Simulation summary

Within MACE-MPA-0 (machine-learned potential), CaLaAg2Pb2 in P-3m1, No. 164 is found to have an elastic constant C44 of 22.76 GPa, a Poisson's ratio (Hill average) of 0.253, a longitudinal speed of sound in a polycrystal of 2.893 km/s, a transverse speed of sound in a polycrystal of 1.664 km/s and an elastic Debye temperature of 183.3 K.
ZrNi3Ge2 in C2/m, No. 12 was studied in r2SCAN, at 300 K with vibrations, where its volume at 300 K with vibrations by r2SCAN equals 13.99 Å³ per atom.
Within r²SCAN, ErNiBC in P4/nmm, No. 129 is found to have a volume of 11.7 Å³/atom.
GaAl2Sb3 in Cc, No. 9 was studied in r2SCAN and r2SCAN+rVV10, where its static dielectric constant equals 12.7.
Ga4TeSe3 in P63mc was studied in HSE06@PBE, where its calculated band gap equals 1.09 eV.
CuFe5O8 in P2/c, No. 13 was studied in HSE06, where its calculated band gap equals 1.49 eV.
Within r²SCAN, K6TlF12 in R-3, No. 148 is found to have a nearest neighbours (F–F) of 1.98 Å, a nearest neighbours (Tl–F) of 2.18 Å and a nearest neighbours (K–F) of 2.59 Å.
2H-TaSe2 (under uniaxial strain of +1.2% in the [1-100] direction) was studied in HSE06+D3(BJ), where its calculated band gap equals 0.00 eV. In experiments on unstrained TaSe2 (2H, P63/mmc), the band gap is 0 eV (a metal, no gap).
Within r²SCAN, the (10-10) FeNiP surface in P-62m, No. 189 (top layer Fe, then P) is found to have a work function of 4.58 eV.
Ti2V3Cu in R-3m, No. 166 was studied in HSEsol, where its elastic constant C33 equals 334.9 GPa, its elastic constant C44 equals 81.49 GPa, its Poisson's ratio (Hill average) equals 0.313, its longitudinal speed of sound in a polycrystal equals 6.683 km/s, its transverse speed of sound in a polycrystal equals 3.484 km/s and its elastic Debye temperature equals 483.7 K.
Within r2SCAN+rVV10, C13H11FO4 in P-1, No. 2 is found to have an elastic constant (C11) of 22.8 GPa, an elastic constant (C12) of 16.0 GPa, an elastic constant (C13) of 8.0 GPa, an elastic constant (C22) of 25.6 GPa, an elastic constant (C23) of 9.4 GPa and an elastic constant (C33) of 17.5 GPa.
TaF2Cl2 in P2/c (at 4.5 GPa) was studied in r2SCAN+rVV10, where its lowest optical phonon at the zone centre (negative if imaginary) equals 76.12 cm⁻¹.
the (20-1) Cu2IrO5 surface in C2/c, No. 15 (top layer 2 O, then O and Cu) was studied in r²SCAN, where its work function equals 6.87 eV.
Within r2SCAN with HSE06 band edges, an interstitial As atom (As_i) in zircon-type HfSiO4 (remark: further charges may be stable) is found to have a transition level above valence band (+5/+3) of 1.75 eV, a transition level below conduction band (+5/+3) of 5.49 eV, a transition level above valence band (+3/+1) of 3.21 eV, a transition level below conduction band (+3/+1) of 4.03 eV, a transition level above valence band (+1/0) of 4.10 eV and a transition level below conduction band (+1/0) of 3.15 eV.
CoPt3Al12 in P4/mmm (-2.25% biaxial strain in the (001) plane, other dimensions held) was studied in r²SCAN, where its density of states within about 0.4 eV of the Fermi level equals 0.375 states/eV per atom and its mean in-plane stress, positive in tension equals -8.765 GPa.
Within r²SCAN, Sc2TiN3 in Immm, No. 71 is found to have a volume of 10.6 Å³/atom.